Computed values

| Crystal | Symmetry | System | Functional | Remark | Result |
|---|---|---|---|---|---|
| CdBeSe$_2$ | I-42d | conduction electrons | HSE06 + SOC | - | absolute Seebeck coefficient S(T = 300 K) at doping level N = 1e+18 cm⁻³ -280 μV K⁻¹; absolute Seebeck coefficient S(T = 300 K) at doping level N = 1e+19 cm⁻³ -111 μV K⁻¹; absolute Seebeck coefficient S(T = 300 K) at doping level N = 1e+20 cm⁻³ -29 μV K⁻¹ |
| Cs$_2$Zn$_2$S$_3$ | C2/m | - | r2SCAN+rVV10 shifted to the HSE06 gap | - | RI (long-wavelength limit) 2.12; ε$_∞$ 4.51; refractive index n (λ = 589 nm) 2.21; zero-frequency electronic birefringence Δn(0) 0.071; birefringence Δn at 589 nm 0.090; constringence 17 |
| Mn4GeSe8 | F-43m | - | r2SCAN | - | phonon free energy at 50 K 26 meV per atom; phonon free energy at 100 K 20 meV per atom; phonon free energy at 200 K -2 meV per atom; phonon free energy at 298 K -37 meV per atom; phonon free energy at 600 K -185 meV per atom; phonon free energy at 1000 K -441 meV per atom |
| hexagonal lanthanum(III) oxide | P-3m1 | defect pair of N incorporated on the O sublattice and Sr incorporated on the La sublattice (NO–SrLa) | r2SCAN | N_O(+4) may not be converged | E$_b$ (N$_{O}^{••••}$ + Sr$_{La}$′ → (N$_{O}$–Sr$_{La}$)$^{•••}$, positive means attraction) 0.88 eV |